compound	symmetry	case	method	remark	highest phonon wavenumber at q = 0 (without LO–TO splitting) [cm⁻¹]
Ba2YCr3O7	Pmmm	-	r2SCAN+U	without LO-TO splitting	628
In7Te	Fm-3m, no. 225	-	r²SCAN	has imaginary modes; without LO-TO splitting	105
AlIn2Ga2N5	R-3m, no. 166	-	MACE-MPA-0 (machine-learned potential)	without LO-TO splitting	609
Y3Al3Ta2O14	C2	-	MACE-MPA-0 (machine-learned potential)	without LO-TO splitting	870
CuBC4N4	P-43m, no. 215	(111) plane strained biaxially by -2.4%	PBEsol	without LO-TO splitting	2275
Mn2V3TaTi4	Amm2, no. 38	[100] axis strained uniaxially by +3%	r²SCAN	without LO-TO splitting	317
Mo7Nb	Cmmm, no. 65	-	PBEsol	without LO-TO splitting	273
K2NiF4-type Ca2SiO4	-	-	rigid-ion Morse (force field)	without LO-TO splitting	844
Hg2CuBS4	I-4, no. 82	-	r²SCAN	without LO-TO splitting	601
β-V2Mn2O7	-	-	PBEsol+U	without LO-TO splitting	865
Lu2O2Te	P-3m1, no. 164	-	MACE-MPA-0 (machine-learned potential)	without LO-TO splitting	389
V5Pd7	C2/m	-	PET-OMat-S (machine-learned potential)	without LO-TO splitting	244
Zr3TaHf2N6	R32, no. 155	-	PBEsol	without LO-TO splitting	657
ZnPb3STe3	R3m, no. 160	-	r²SCAN	without LO-TO splitting	308
AlIn5N6	Cmmm, no. 65	-	HSE06	without LO-TO splitting	616
AlPd6Y	P4/mmm, no. 123	-	MACE-MPA-0 (machine-learned potential)	without LO-TO splitting	229